Simulation summary

At the PBEsol level, Pb4SnSTe4 (R-3m) shows a cell volume V (hexagonal axes, 30 atoms) of 937.6 Å³. According to r2SCAN, PbTe2 (lead telluride) (Pa-3) has a cell volume V of 464.5 Å³ and a number of formula units Z of 4. According to HSE12s, Pb4CdSnS6 (lead cadmium tin sulfide) (P2/m) has a cell volume V (12 atoms) of 300.6 Å³. At the r2SCAN level, Ca4Se2BrCl3 (Cm) shows a cell volume V of 571.2 Å³ and a number of formula units Z of 2. At the PET-MAD-S 1.6 (machine-learned potential) level, SnTi3Se8 (tin titanium selenide) (P-4) shows a cell volume V (Z = 1) of 361.4 Å³. At the PBEsol level, CaAl2Si2-type BaCd2As2 (P-3m1) shows a cell volume V (Z = 1) of 133.6 Å³. According to r2SCAN, Ti3C2 (R-3m) has a cell volume V (hexagonal axes, Z = 3) of 181.1 Å³. At the MACE-MPA-0 (machine-learned potential) level, Bi2RuAlO6 (bismuth ruthenium aluminum oxide) (I4/m) shows a cell volume V of 236.4 Å³ and a number of formula units Z of 2. According to LDA, Al3B5P5As3 (P3m1) has a cell volume V of 241.9 Å³ and a number of formula units Z of 1. According to rev-vdW-DF2, Ag2Nb(S2)(P2S6) (Pnma) has a cell volume V (104 atoms) of 2195 Å³ and a volume per atom of 21.11 Å³. According to PBEsol, NbCu2 (Fd-3m) has a cell volume V (24 atoms) of 319.8 Å³. At the PET-OMat-S (machine-learned potential) level, In2Al5P5Sb2 (R3m) shows a cell volume V (hexagonal axes, Z = 3) of 1046 Å³. According to r²SCAN+rVV10, TlSi3As3 (Pbam) has a cell volume V of 685.7 Å³ and a number of atoms in the cell of 28. At the Stillinger-Weber (force field) level, Cd6SSe2Te3 (P3m1) shows a cell volume V (Z = 1) of 362.4 Å³. At the PET-OMat-S (machine-learned potential) level, intermetallic Mn4Cu (R-3m) shows a cell volume V (hexagonal axes) of 165.7 Å³ and a number of atoms in the cell of 15. According to SevenNet-l3i5 (machine-learned potential), Al3InO4 (aluminum indium oxide) (Amm2) has a cell volume V of 238.9 Å³, a number of formula units Z of 2 and a volume per atom of 14.93 Å³. At the HSE06 level, C54 titanium digermanide (Fddd) shows a cell volume V (Z = 8) of 376.0 Å³. At the r2SCAN level, Y3B2 (yttrium boride) (Pmma) shows a cell volume V of 211.5 Å³, a number of formula units Z of 2 and a volume per atom of 21.15 Å³. At the SevenNet-0 (machine-learned potential) level, AgBiO2 (silver bismuth oxide) (R-3m) shows a cell volume V (hexagonal axes) of 227.9 Å³, a number of formula units Z of 3 and a volume per atom of 18.99 Å³. At the r2SCAN level, intermetallic ScHfCo2Al4 (Amm2) shows a cell volume V (16 atoms) of 247.4 Å³ and a volume per atom of 15.46 Å³. According to SevenNet-l3i5 (machine-learned potential), BaCaNb2O6 (barium calcium niobium oxide) (Amm2) has a cell volume V (20 atoms) of 277.9 Å³ and a volume per atom of 13.90 Å³. At the r2SCAN level, intermetallic Pd3Ni3Cd2 (Pmmm) shows a cell volume V of 115.0 Å³, a number of formula units Z of 1 and a volume per atom of 14.37 Å³. At the PBEsol level, Hf5Cr3Zn4N4 (hafnium chromium zinc nitride) (Cm) (remark: doubtful: the cells may differ in a second way, such as a distortion that only some of them made, so their differences needn't come from the stated change) shows a cell volume V (Z = 2) of 427.1 Å³. At the HSE06+D3 level, C17H15NO4 (P1) shows a cell volume V (37 atoms) of 351.3 Å³.